Calculations on La₂PtO₄ (lanthanum platinum oxide) (#64) with r2SCAN yield a phonon free energy at 50 K of 51 meV atom⁻¹, a phonon free energy at 100 K of 49 meV atom⁻¹, a phonon free energy at 200 K of 35 meV atom⁻¹, a phonon free energy at 298 K of 14 meV atom⁻¹, a phonon free energy at 600 K of -92 meV atom⁻¹ and a phonon free energy at 1000 K of -290 meV atom⁻¹. With r2SCAN, we obtain for half-Heusler AsCoZr a phonon free energy at 50 K of 37 meV atom⁻¹, a phonon free energy at 100 K of 35 meV atom⁻¹, a phonon free energy at 200 K of 22 meV atom⁻¹, a phonon free energy at 298 K of -3 meV atom⁻¹, a phonon free energy at 600 K of -118 meV atom⁻¹ and a phonon free energy at 1000 K of -331 meV atom⁻¹. Calculations on InSe₃ (indium selenide) (#1) with r²SCAN+rVV10 yield a phonon free energy at 50 K of 23 meV atom⁻¹, a phonon free energy at 100 K of 16 meV atom⁻¹, a phonon free energy at 200 K of -10 meV atom⁻¹, a phonon free energy at 298 K of -48 meV atom⁻¹, a phonon free energy at 600 K of -208 meV atom⁻¹ and a phonon free energy at 1000 K of -479 meV atom⁻¹. Calculations on Gd4GeO8 (Pnma) with r2SCAN yield a phonon free energy at 50 K of 60 meV atom⁻¹, a phonon free energy at 100 K of 58 meV atom⁻¹, a phonon free energy at 200 K of 46 meV atom⁻¹, a phonon free energy at 298 K of 27 meV atom⁻¹, a phonon free energy at 600 K of -69 meV atom⁻¹ and a phonon free energy at 1000 K of -252 meV atom⁻¹. With r2SCAN, we obtain for Tm2Si2O7 (C2/m) a phonon free energy at 50 K of 84 meV atom⁻¹, a phonon free energy at 100 K of 82 meV atom⁻¹, a phonon free energy at 200 K of 74 meV atom⁻¹, a phonon free energy at 298 K of 59 meV atom⁻¹, a phonon free energy at 600 K of -19 meV atom⁻¹ and a phonon free energy at 1000 K of -174 meV atom⁻¹. Calculations on BaSm₂O₄ (barium samarium oxide) (#62) with r2SCAN yield a phonon free energy at 50 K of 47 meV atom⁻¹, a phonon free energy at 100 K of 44 meV atom⁻¹, a phonon free energy at 200 K of 30 meV atom⁻¹, a phonon free energy at 298 K of 7 meV atom⁻¹, a phonon free energy at 600 K of -104 meV atom⁻¹ and a phonon free energy at 1000 K of -308 meV atom⁻¹. With r2SCAN, we obtain for intermetallic Nb₇Ni₆ (#166) a phonon free energy at 50 K of 34 meV atom⁻¹, a phonon free energy at 100 K of 31 meV atom⁻¹, a phonon free energy at 200 K of 15 meV atom⁻¹, a phonon free energy at 298 K of -12 meV atom⁻¹, a phonon free energy at 600 K of -136 meV atom⁻¹ and a phonon free energy at 1000 K of -360 meV atom⁻¹. Calculations on MnSeTeZn (#160) with r²SCAN+rVV10 yield a phonon free energy at 50 K of 25 meV atom⁻¹, a phonon free energy at 100 K of 19 meV atom⁻¹, a phonon free energy at 298 K of -41 meV atom⁻¹, a phonon free energy at 600 K of -194 meV atom⁻¹ and a phonon free energy at 1000 K of -457 meV atom⁻¹. Calculations on Ag₂GeMgTe₄ (#121) with r²SCAN+rVV10 yield a phonon free energy at 50 K of 20 meV atom⁻¹, a phonon free energy at 100 K of 12 meV atom⁻¹, a phonon free energy at 200 K of -17 meV atom⁻¹, a phonon free energy at 298 K of -58 meV atom⁻¹, a phonon free energy at 600 K of -228 meV atom⁻¹ and a phonon free energy at 1000 K of -512 meV atom⁻¹. Calculations on corundum-type thulium(III) sulfide with r2SCAN yield a phonon free energy at 50 K of 33 meV atom⁻¹, a phonon free energy at 100 K of 29 meV atom⁻¹, a phonon free energy at 200 K of 10 meV atom⁻¹, a phonon free energy at 298 K of -19 meV atom⁻¹, a phonon free energy at 600 K of -151 meV atom⁻¹ and a phonon free energy at 1000 K of -385 meV atom⁻¹. With r2SCAN, we obtain for Zr₉V₄S (zirconium vanadium sulfide) (#63) a phonon free energy at 50 K of 27 meV atom⁻¹, a phonon free energy at 100 K of 23 meV atom⁻¹, a phonon free energy at 200 K of 2 meV atom⁻¹, a phonon free energy at 298 K of -29 meV atom⁻¹, a phonon free energy at 600 K of -170 meV atom⁻¹ and a phonon free energy at 1000 K of -417 meV atom⁻¹. Calculations on LiMnF₄·H₂O (#62) with r²SCAN+U yield a phonon free energy at 50 K of 114 meV atom⁻¹, a phonon free energy at 100 K of 113 meV atom⁻¹, a phonon free energy at 200 K of 104 meV atom⁻¹, a phonon free energy at 298 K of 88 meV atom⁻¹, a phonon free energy at 600 K of 5 meV atom⁻¹ and a phonon free energy at 1000 K of -156 meV atom⁻¹. Calculations on Ni2NbBO6 (Pnma) with r²SCAN+U yield a phonon free energy at 50 K of 84 meV atom⁻¹, a phonon free energy at 100 K of 83 meV atom⁻¹, a phonon free energy at 200 K of 77 meV atom⁻¹, a phonon free energy at 298 K of 65 meV atom⁻¹, a phonon free energy at 600 K of -5 meV atom⁻¹ and a phonon free energy at 1000 K of -151 meV atom⁻¹. With r2SCAN, we obtain for BaAgSF (P4/nmm) a phonon free energy at 50 K of 26 meV atom⁻¹, a phonon free energy at 100 K of 21 meV atom⁻¹, a phonon free energy at 200 K of -3 meV atom⁻¹, a phonon free energy at 298 K of -38 meV atom⁻¹, a phonon free energy at 600 K of -188 meV atom⁻¹ and a phonon free energy at 1000 K of -446 meV atom⁻¹. Calculations on TiMoC₂ (titanium molybdenum carbide) (#160) with r2SCAN yield a phonon free energy at 50 K of 84 meV atom⁻¹, a phonon free energy at 100 K of 84 meV atom⁻¹, a phonon free energy at 200 K of 79 meV atom⁻¹, a phonon free energy at 298 K of 69 meV atom⁻¹, a phonon free energy at 600 K of 5 meV atom⁻¹ and a phonon free energy at 1000 K of -133 meV atom⁻¹. With r2SCAN, we obtain for Cl₂Cu₂O₅Te₂ (#81) a phonon free energy at 50 K of 54 meV atom⁻¹, a phonon free energy at 100 K of 51 meV atom⁻¹, a phonon free energy at 200 K of 36 meV atom⁻¹, a phonon free energy at 298 K of 12 meV atom⁻¹, a phonon free energy at 600 K of -97 meV atom⁻¹ and a phonon free energy at 1000 K of -300 meV atom⁻¹. Calculations on perovskite rubidium copper trifluoride (#140) with r2SCAN yield a phonon free energy at 50 K of 40 meV atom⁻¹, a phonon free energy at 100 K of 37 meV atom⁻¹, a phonon free energy at 200 K of 21 meV atom⁻¹, a phonon free energy at 298 K of -5 meV atom⁻¹, a phonon free energy at 600 K of -126 meV atom⁻¹ and a phonon free energy at 1000 K of -345 meV atom⁻¹. With r²SCAN+rVV10, we obtain for Ga₂Mg₂S₄Se (#164) a phonon free energy at 50 K of 41 meV atom⁻¹, a phonon free energy at 100 K of 38 meV atom⁻¹, a phonon free energy at 200 K of 24 meV atom⁻¹, a phonon free energy at 298 K of 0.0 meV atom⁻¹, a phonon free energy at 600 K of -116 meV atom⁻¹ and a phonon free energy at 1000 K of -328 meV atom⁻¹. With r²SCAN+U+rVV10, we obtain for Cs3Ti2Br9 (Cmc21) a phonon free energy at 50 K of 17 meV atom⁻¹, a phonon free energy at 100 K of 8 meV atom⁻¹, a phonon free energy at 200 K of -24 meV atom⁻¹, a phonon free energy at 298 K of -68 meV atom⁻¹, a phonon free energy at 600 K of -247 meV atom⁻¹ and a phonon free energy at 1000 K of -545 meV atom⁻¹. Calculations on CrSi2-type niobium digermanide with r2SCAN yield a phonon free energy at 50 K of 33 meV atom⁻¹, a phonon free energy at 100 K of 30 meV atom⁻¹, a phonon free energy at 200 K of 14 meV atom⁻¹, a phonon free energy at 298 K of -13 meV atom⁻¹, a phonon free energy at 600 K of -138 meV atom⁻¹ and a phonon free energy at 1000 K of -363 meV atom⁻¹. With r2SCAN, we obtain for NaNdO2 (I41/amd) a phonon free energy at 50 K of 47 meV atom⁻¹, a phonon free energy at 100 K of 45 meV atom⁻¹, a phonon free energy at 200 K of 32 meV atom⁻¹, a phonon free energy at 298 K of 10 meV atom⁻¹, a phonon free energy at 600 K of -96 meV atom⁻¹ and a phonon free energy at 1000 K of -296 meV atom⁻¹. With r²SCAN+U, we obtain for Ni2FePdO6 (R3) a phonon free energy at 50 K of 67 meV atom⁻¹, a phonon free energy at 100 K of 66 meV atom⁻¹, a phonon free energy at 200 K of 59 meV atom⁻¹, a phonon free energy at 298 K of 45 meV atom⁻¹, a phonon free energy at 600 K of -34 meV atom⁻¹ and a phonon free energy at 1000 K of -194 meV atom⁻¹. Calculations on Tl2CdSnS4 (I-42m) with r²SCAN+rVV10 yield a phonon free energy at 50 K of 25 meV atom⁻¹, a phonon free energy at 100 K of 17 meV atom⁻¹, a phonon free energy at 200 K of -11 meV atom⁻¹, a phonon free energy at 298 K of -51 meV atom⁻¹, a phonon free energy at 600 K of -214 meV atom⁻¹ and a phonon free energy at 1000 K of -490 meV atom⁻¹. With r²SCAN+rVV10, we obtain for MgHg₂CdSe₄ (magnesium mercury cadmium selenide) (#121) a phonon free energy at 50 K of 22 meV atom⁻¹, a phonon free energy at 100 K of 14 meV atom⁻¹, a phonon free energy at 200 K of -16 meV atom⁻¹, a phonon free energy at 298 K of -57 meV atom⁻¹, a phonon free energy at 600 K of -225 meV atom⁻¹ and a phonon free energy at 1000 K of -508 meV atom⁻¹.